Computed values

formula	space group	theory	absorption cross section per particle volume (C_abs/V) for a small sphere immersed in water, 400 to 700 nm [μm²/μm³]	absorption cross section per particle volume (C_abs/V) for a small sphere immersed in water, 700 to 1350 nm [μm²/μm³]
Sc3PdAu2In3	P-62m	DFT (r2SCAN)	14	4.3
PdBe4Al	F-43m	DFT (r2SCAN)	8.6	11
HfZn2Ga2	Cmcm	DFT (r2SCAN)	11	4.9
ScZrCu4Ga2	P-6m2	DFT (r2SCAN)	12	7.2
SrMgAu2Zn2	P-3m1	DFT (r2SCAN)	23	3.9
TmCd3	Cmcm	DFT (r2SCAN)	18	5.0
CaPd5Bi2	I4/mmm	DFT (r2SCAN)	19	4.9
SrInSi	C2/m	DFT (r2SCAN)	18	8.1
NiAl3	P42/n	DFT (r2SCAN)	11	2.9
La2Ni3Zn2	C2/m	DFT (r2SCAN)	14	5.0
ZnPt2RhO6	Cmmm	DFT (r2SCAN)	9.4	7.2
Ba2Mg6AgGa	R-3m	DFT (r2SCAN)	18	4.6
SrLaPd4Sn2	P-6m2	DFT (r2SCAN)	27	8.1
Pd4Ag4Au	I4/mmm	DFT (r2SCAN)	21	5.9
La2CoInGa	P4/mmm	DFT (r2SCAN)	19	5.1
Ca8RhAg2	C2/m	DFT (r2SCAN)	48	7.3